First-principles data

Crystal; Symmetry; Functional; Remark; Result
orthorhombic PtScZn; Cmcm; r2SCAN meta-GGA; -; total magnetic moment 0.00 μB per formula unit
orthorhombic AsLuOV; Pmma; WC; -; magnetic moment 0.00 μB/formula unit
cubic Cs2F6NiPd; Fm-3m; r2SCAN+U; -; net moment per formula unit 0.00 μB
orthorhombic GaIr2Lu2; Immm; r2SCAN+rVV10; -; magnetic moment 0.00 μB per formula unit
hexagonal Fe6Ge6Mg; P6/mmm; GGA-PBEsol; other calculations of this phase find no net moment; magnetic moment per formula unit 7.20 μB
(CNCl)4(CCl4); I-4; r2SCAN+rVV10; -; net magnetic moment 0.00 μB/formula unit
orthorhombic CoLiO8V4; Imm2; r2SCAN+U; -; M_tot per f.u. 4.00 μB
MnCoV2O6; R3; r2SCAN meta-GGA; another spin order may be lower; magnetic moment 10.0 μB/formula unit
trigonal BaIr2O6; P-31m; r2SCAN meta-GGA; -; magnetic moment 0.00 μB/formula unit
orthorhombic AsFe5; Cmmm; GGA-PBEsol; -; total magnetic moment per formula unit 9.8 μB
Cu9Ta16O48; Fmmm; r2SCAN meta-GGA; -; magnetic moment 7.00 μB per formula unit
InP; -; r2SCAN+rVV10; -; net magnetic moment 0.00 μB/formula unit
InI2Cl; Cmcm; r2SCAN+rVV10; -; net magnetic moment 0.00 μB/formula unit
layered perovskite Ag2La2O10Ti3; -; r2SCAN meta-GGA; -; net moment per formula unit 0.00 μB
RhCo5Ni4; P3m1; GGA-PBEsol; another spin order may be lower; total spin moment 11.39 μB per formula unit
triclinic AlO8RbW2; P-1; PBE0; -; net magnetic moment 0.00 μB per formula unit